First-principles data

When 1212-type TlBa2PrCu2O7 is calculated with r2SCAN meta-GGA, the hole effective mass in the ab plane is 0.38 mₑ.

We ran r2SCAN meta-GGA on Sr2Zn3O5 (Immm, orthorhombic) and found that its effective hole mass parallel to b is 0.50 mₑ, its mh* along a is 6.3 mₑ and its hole effective mass along c is 25 mₑ.

We ran r²SCAN+U on Ce4FeO10 (P2/c, monoclinic) and found that its effective hole mass parallel to b is 1.3 mₑ and its hole effective mass along c is 9.4 mₑ.

When CaCr2O(PO4)2 (Pnma, orthorhombic) is calculated with r²SCAN+U, the effective hole mass parallel to b is 3.7 mₑ.

We ran r²SCAN+U on O3-NaFeO2 and found that its hole effective mass in the ab plane is 2.1 mₑ.

When NaTlHgF6 (P4_2nm, tetragonal) is calculated with r2SCAN meta-GGA, the hole effective mass in the ab plane is 2.0 mₑ.

When Ga2Te2S (Cc) is calculated with r²SCAN+rVV10, the hole effective mass at 14° from the c axis is 0.52 mₑ and the hole effective mass perpendicular to that direction is 2.4 mₑ.

When SrMo3(BO3)4 (P1, triclinic) is calculated with r²SCAN+U, the hole mass 2° off [1−10] is 5.8 mₑ, the hole mass 3° off [110] is 29 mₑ and the m* of holes at 2° from the normal to (001) is 41 mₑ.

When Ac2ZrN2S2 (I4/mmm, tetragonal) is calculated with r2SCAN meta-GGA, the hole effective mass in the ab plane is 0.32 mₑ and the hole effective mass along c is 9.4 mₑ.

We ran r2SCAN meta-GGA on PmBiO4 (C2/c, monoclinic) and found that its m* of holes at 14° from the normal to (001) is 2.9 mₑ, its effective hole mass parallel to b is 4.6 mₑ and its hole effective mass mh* at 14° from [100] is 5.3 mₑ.

We ran r²SCAN+rVV10 on C17H14O4 (P-1, triclinic) and found that its hole effective mass mh* at 9° from the b* axis is 14 mₑ.

When Ga2(SO4)(TeO3)(OH)2 (P2_1/m, monoclinic) is calculated with r²SCAN+rVV10, the hole effective mass at 20° from the normal to the bc plane is 4.9 mₑ, the hole effective mass at 20° from the c axis is 12 mₑ and the effective hole mass parallel to b is 25 mₑ.

We ran r2SCAN meta-GGA on K2BiMoO4(PO4) (Ibca) and found that its mh* along a is 0.86 mₑ and its effective hole mass parallel to b is 22 mₑ.

We ran r²SCAN+rVV10 on K2Ag2CaCl6 (C2/m, monoclinic) and found that its effective hole mass parallel to b is 1.4 mₑ, its hole effective mass mh* at 10° from [100] is 2.2 mₑ and its m* of holes at 10° from the normal to (001) is 22 mₑ.

When CsMnCr2O8 (P-1, triclinic) is calculated with r²SCAN+U, the [110] hole mass is 5.3 mₑ and the [1−10] hole mass is 24 mₑ.

We ran r²SCAN+U on KEuMnO3 (Cmcm, orthorhombic) and found that its hole effective mass along c is 3.6 mₑ, its effective hole mass parallel to b is 13 mₑ and its mh* along a is 15 mₑ.

We ran r2SCAN meta-GGA on RbPm2F7 (Cmmm, orthorhombic) and found that its mh* along a is 2.1 mₑ and its effective hole mass parallel to b is 5.9 mₑ.

We ran r2SCAN meta-GGA on KVO(SO4)2 (P2_12_12_1, orthorhombic) and found that its mh* along a is 8.9 mₑ, its hole effective mass along c is 11 mₑ and its effective hole mass parallel to b is 23 mₑ.

When ZnNiCoF6 (P-31c, trigonal) is calculated with r²SCAN+U, the hole effective mass in the ab plane is 17 mₑ and the hole effective mass along c is 21 mₑ.

We ran r2SCAN meta-GGA on Dy3(SeO3)4F (P6_3mc, hexagonal) and found that its hole effective mass in the ab plane is 2.2 mₑ and its hole effective mass along c is 4.0 mₑ.

We ran r2SCAN meta-GGA on Li4Tm3ScSe8 (R-3m, rhombohedral) and found that its hole effective mass in the ab plane is 1.1 mₑ and its hole effective mass along c is 0.48 mₑ.

We ran r2SCAN meta-GGA on CePaSi2O8 (I-4m2, tetragonal) and found that its hole effective mass in the ab plane is 31 mₑ.

When MnP2S6 (R3, rhombohedral) is calculated with r²SCAN+rVV10, the hole effective mass in the ab plane is 1.2 mₑ and the hole effective mass along c is 8.5 mₑ.

When C8H20Cl2N2O3Pt (P-1, triclinic) is calculated with r²SCAN+rVV10, the hole mass 2° off [011] is 13 mₑ and the hole mass 25° off [110] is 24 mₑ.

We ran r2SCAN meta-GGA on YAg2ScS4 (P2/m, monoclinic) and found that its hole mass 3° off [101] is 0.40 mₑ, its effective hole mass parallel to b is 0.45 mₑ and its hole mass 3° off [10−1] is 3.2 mₑ.

We ran r²SCAN+rVV10 on Pd(SO4)2·2H2O (P2_1/c, monoclinic) and found that its hole effective mass mh* at 9° from [100] is 14 mₑ, its effective hole mass parallel to b is 17 mₑ and its m* of holes at 9° from the normal to (001) is 26 mₑ.

When KHgAsO4 (I-4, tetragonal) is calculated with r2SCAN meta-GGA, the hole effective mass in the ab plane is 10 mₑ and the hole effective mass along c is 14 mₑ.

We ran r²SCAN+U on Sr3CrTi2O9 (C2/m, monoclinic) and found that its hole mass 7° off [10−1] is 2.1 mₑ, its effective hole mass parallel to b is 7.5 mₑ and its hole mass 27° off [101] is 9.0 mₑ.

When Ca4TbO(BO3)3 (Cm, monoclinic) is calculated with r2SCAN meta-GGA, the effective hole mass parallel to b is 2.4 mₑ, the hole mass 16° off [101] is 2.9 mₑ and the hole mass 27° off [10−1] is 18 mₑ.

We ran r²SCAN+rVV10 on C3H7NO2 (P2_12_12_1, orthorhombic) and found that its hole effective mass along c is 12 mₑ and its effective hole mass parallel to b is 22 mₑ.

When KSbO(OH)4 (P-1, triclinic) is calculated with r2SCAN meta-GGA, the hole effective mass mh* at 2° from [100] is 2.1 mₑ and the hole mass 20° off [111] is 23 mₑ.

We ran r2SCAN meta-GGA on K4LaPu3O12 (I4/mmm) and found that its hole effective mass in the ab plane is 8.8 mₑ and its hole effective mass along c is 1.9 mₑ.